Simulation summary

Compound & Space group & System & Theory & Remark & ε(0/2-) − E_v [eV] \\
\hline
α-quartz SiO2 & P3221 & interstitial H next to interstitial H & PBE0 & the host may rearrange around H_i–H_i(-2) & 7.69 \\